Within HISS, the (10-10) Zr3PtNi2Zn3 surface (No. 189) (6.0 Å thin film) is found to have a computed E_gap of 0.0 eV.